DFT-PBEsol gives monoclinic Co5 Ni6 Pt1 (Pm) (remark: another spin order may be lower) a net moment of 12.52 μB/formula unit.

DFT-r2SCAN gives monoclinic B1 Ba1 H1 O3 (P2<sub>1</sub>/c) a net moment of 0.00 μB/formula unit.

DFT-PBEsol gives MnFePtNi (Pmmm) (remark: another spin order may be lower) a net moment of 7.08 μB/formula unit.

DFT-r2SCAN predicts that rhombohedral Ag2 Br6 Mo1 (R-3) has a net moment of 2.00 μB/formula unit.

DFT-r2SCAN predicts that rhombohedral N2 Sc1 Ti1 (R-3m) has a net moment of 0.00 μB/formula unit.

r²SCAN+rVV10 predicts that ArSe2 (P2) has a net moment of 0.00 μB/formula unit.

DFT-r2SCAN gives orthorhombic Fe1 Rh5 Sc2 (Pbam) a net moment of 0.00 μB/formula unit.

r²SCAN+rVV10 predicts that triclinic C<sub>10</sub>H<sub>8</sub>MnN<sub>14</sub> (P-1) has a net moment of 0.00 μB/formula unit.

DFT-r2SCAN predicts that Co3ZnSn2 (P6/mmm) has a net moment of 4.36 μB/formula unit.

r²SCAN+rVV10 predicts that Ca2GeAsCl5 (P3m1) has a net moment of 0.00 μB/formula unit.

DFT-HSE06 gives hexagonal Au1 Pr1 Si1 (P6<sub>3</sub>mc) (remark: another spin order may be lower) a net moment of 2.03 μB/formula unit.

r²SCAN+rVV10 gives monoclinic Bi1 Ca1 La1 O6 Sr1 (P2<sub>1</sub>) a net moment of 0.00 μB/formula unit.